Computed values

Task: estimate the PET-OMAD-S+D3(BJ) (machine-learned potential) result for ordered Al0.5Ga0.5N in R3m (-0.8% biaxial strain in the (0001) plane).
Answer: elastic strain energy 1.970 meV atom⁻¹ and average in-plane normal stress (+ tensile, − compressive) -3.723 GPa

Task: estimate the rVV10 result for dehydroxylated pyrophyllite (Al2Si4O11) in P-1 (+1.5% biaxial strain in the (001) plane).
Answer: elastic strain energy 5.195 meV atom⁻¹ and average in-plane normal stress (+ tensile, − compressive) 4.309 GPa

Task: estimate the PBEsol result for Na2YBiTe3Se in Pm (+2% biaxial strain in the (010) plane, other dimensions held).
Answer: elastic strain energy 5.228 meV atom⁻¹ and average in-plane normal stress (+ tensile, − compressive) 1.325 GPa

Task: estimate the r²SCAN result for LiO in P42/mnm (+1.6% uniaxial strain along [100]).
Answer: elastic strain energy -0.068 meV atom⁻¹ and longitudinal stress in uniaxial tension (+) or compression (−) -0.173 GPa

Q: What does PET-OMAD-S (machine-learned potential) give for Nb2GaC MAX phase in P63/mmc (+1% uniaxial strain along [0001], other dimensions held)?
A: The elastic strain energy is 1.167 meV atom⁻¹ and the longitudinal stress in uniaxial tension (+) or compression (−) is 2.643 GPa.

Q: What does r²SCAN+rVV10 give for Y3Ru2Au in P4/mmm (+3% uniaxial strain along [100]) (remark: doubtful)?
A: The elastic strain energy is 6.572 meV atom⁻¹.

Q: What does r²SCAN+D3(BJ) give for γ-GaSe (+2% uniaxial strain along [1-100], other dimensions held)?
A: The elastic strain energy is 3.092 meV atom⁻¹ and the longitudinal stress in uniaxial tension (+) or compression (−) is 1.988 GPa.

Task: estimate the r²SCAN result for scheelite ScVO4 (+1% biaxial strain in the (001) plane, other dimensions held).
Answer: elastic strain energy 2.513 meV atom⁻¹ and average in-plane normal stress (+ tensile, − compressive) 4.299 GPa

Q: What does MACE-MPA-0 (machine-learned potential) give for GaAl4As4Sb in Imm2 (+1.5% biaxial strain in the (001) plane, other dimensions held)?
A: The elastic strain energy is 4.964 meV atom⁻¹ and the average in-plane normal stress (+ tensile, − compressive) is 2.076 GPa.

Task: estimate the r²SCAN+D3(BJ) result for Sn4GeS4Se6 in P3m1 (+3.6% uniaxial strain along [0001]).
Answer: elastic strain energy 2.057 meV atom⁻¹ and longitudinal stress in uniaxial tension (+) or compression (−) 0.783 GPa

Q: What does SevenNet-l3i5 (machine-learned potential) give for CrRh2 in P63/mmc (+2% biaxial strain in the (11-20) plane, other dimensions held)?
A: The elastic strain energy is 14.41 meV atom⁻¹ and the average in-plane normal stress (+ tensile, − compressive) is 8.148 GPa.

Q: What does PET-MAD-S 1.6 (machine-learned potential) give for LaInF6 in Fm-3m (+2% biaxial strain in the (001) plane, other dimensions held)?
A: The elastic strain energy is 9.989 meV atom⁻¹ and the average in-plane normal stress (+ tensile, − compressive) is 3.558 GPa.